Ti-Fe-Co compound TiFeCo2 in Fm-3m | hybrid DFT (HSE06) | calculated band gap 0.00 eV